DFT results

1. MgZnSiO4 [I2_12_12_1]: MACE-MPA-0+D3(BJ) (machine-learned potential) volume of the unit cell (28 atoms) 321.7 Å³, volume per atom 11.49 Å³
2. Ba5TeS4 [C2/m]: r2SCAN+rVV10 volume of the unit cell 691.8 Å³, number of formula units Z 2
3. Cs2Cu2SnTe4 [C222]: r2SCAN volume of the unit cell (Z = 2) 622.5 Å³
4. BaZrPd2Sb2 [P-3m1]: r2SCAN volume of the unit cell 149.7 Å³, number of atoms in the cell 6
5. Bi2Pd3Au4Te6 [P-3m1]: r2SCAN volume of the unit cell 370.9 Å³, number of atoms in the cell 15
6. Rb7Au3O2 [I4/mmm]: r2SCAN+rVV10 volume of the unit cell (24 atoms) 818.6 Å³
7. TiTaCr [P3m1]: r2SCAN volume of the unit cell (Z = 1) 48.45 Å³
8. BaAu2P4 [Fddd]: PBEsol volume of the unit cell (Z = 8) 1240 Å³
9. Mg2SSe [P3m1]: BLYP volume of the unit cell 104.6 Å³, number of formula units Z 1
10. ordered Mg0.5Zn0.5O [P3m1]: PBEsol volume of the unit cell (12 atoms) 142.4 Å³, volume per atom 11.86 Å³
11. Y4MgAg3 [Pmmm]: r2SCAN volume of the unit cell (8 atoms) 197.0 Å³, volume per atom 24.62 Å³
12. SrAgBi [P6_3mc]: WC volume of the unit cell (Z = 2) 169.7 Å³
13. Li2Th(CN2)3 [R32]: PBEsol volume of the unit cell (hexagonal axes) 915.1 Å³, number of formula units Z 6
14. ICl [Aem2]: r2SCAN+rVV10 volume of the unit cell 268.2 Å³, number of formula units Z 4
15. Ge5Si3 [Cm]: PBEsol volume of the unit cell 348.9 Å³, number of formula units Z 2
16. NaSrCaGeN3 [C2/m]: r2SCAN volume of the unit cell 427.0 Å³, number of formula units Z 4
17. Ca3Ga5 [Cmcm]: r2SCAN volume of the unit cell (32 atoms) 708.5 Å³
18. Pb3HfTi2O9 [Cmmm]: LDA volume of the unit cell (Z = 2) 372.0 Å³
19. YFeGe [I4/mmm]: r2SCAN volume of the unit cell 227.6 Å³, number of formula units Z 4
20. reidite (ZrSiO4) [I4_1/a]: r2SCAN volume of the unit cell 236.7 Å³, number of atoms in the cell 24
21. cubic Laves phase LuFe2: OFR2 volume of the unit cell (Z = 8) 350.2 Å³, volume per atom 14.59 Å³
22. K4CeTb3S8 [R-3m]: r2SCAN+rVV10 volume of the unit cell (hexagonal axes, Z = 3) 1259 Å³
23. Au2O3 [Fdd2]: PW91 volume of the unit cell (Z = 8) 552.2 Å³
24. tetragonal AgGaS2: PET-OMat-S+D3(BJ) (machine-learned potential) volume of the unit cell 339.8 Å³, number of formula units Z 4
25. AuTi3S6 [R-3]: r2SCAN volume of the unit cell (hexagonal axes) 573.9 Å³, number of atoms in the cell 30
26. Ti2S3Se [P3m1]: PBE+D3(BJ) volume of the unit cell (6 atoms) 114.0 Å³
27. LaIr2Ga2 [I4/mmm]: PBEsol volume of the unit cell 183.5 Å³, number of atoms in the cell 10
28. TaMo5W3 [Imm2]: EAM (force field) volume of the unit cell 288.0 Å³, number of formula units Z 2
29. PbP [I4mm]: r2SCAN volume of the unit cell 100.7 Å³, number of formula units Z 2
30. V5WN6 [P-62m]: r2SCAN volume of the unit cell (Z = 1) 105.9 Å³
31. ZrTi3Ru2 [P4/mmm]: r2SCAN volume of the unit cell 96.96 Å³, number of formula units Z 1
32. In2Se3S2 [Cm]: r2SCAN+D3(BJ) volume of the unit cell 361.9 Å³, number of formula units Z 2